Simulation summary

HSE06 run on CeCrSbO6 in P-31c, trigonal finished: largest unsigned sphere-projected magnetic moment among chromium sites = 2.44 μ_B
HSE06 run on Cs2MoI6 in Fm-3m, cubic finished: largest unsigned sphere-projected magnetic moment among molybdenum sites = 1.73 μ_B
HSE06 run on uvarovite (Ca3Cr2Si3O12) finished: largest unsigned sphere-projected magnetic moment among chromium sites = 2.48 μ_B
HSE06 run on K3NaVCl6 in R-3c, rhombohedral finished: largest unsigned sphere-projected magnetic moment among vanadium sites = 2.50 μ_B
HSE06 run on Tl2IrI2Br4 in C2/m, monoclinic finished: largest unsigned sphere-projected magnetic moment among iodine sites = 0.23 μ_B
HSE06 run on CsRbAgF4 in Cmcm, orthorhombic finished: largest unsigned sphere-projected magnetic moment among silver sites = 0.62 μ_B, largest unsigned sphere-projected magnetic moment among fluorine sites = 0.13 μ_B
HSE06 run on K3CaNi2F9 in P-3m1, trigonal finished: largest unsigned sphere-projected magnetic moment among nickel sites = 1.75 μ_B
HSE06 run on EuCmZrVO6 in Cm, monoclinic finished: largest unsigned sphere-projected magnetic moment among europium sites = 6.70 μ_B, largest site-projected moment magnitude in the curium atomic spheres = 6.40 μ_B, largest unsigned sphere-projected magnetic moment among vanadium sites = 1.55 μ_B
HSE06 run on NaMn2CrCl8 in P2/m finished: largest unsigned sphere-projected magnetic moment among manganese sites = 4.47 μ_B, largest unsigned sphere-projected magnetic moment among chromium sites = 2.84 μ_B
HSE06 run on Sr2YPtO6 in Fm-3m, cubic finished: largest unsigned sphere-projected magnetic moment among platinum sites = 0.36 μ_B
HSE06 run on K3PdIn2O6 in C2/m, monoclinic finished: largest unsigned sphere-projected magnetic moment among palladium sites = 0.57 μ_B, largest unsigned sphere-projected magnetic moment among oxygen sites = 0.15 μ_B
HSE06 run on CuV5O12 in C2, monoclinic finished: largest unsigned sphere-projected magnetic moment among vanadium sites = 1.47 μ_B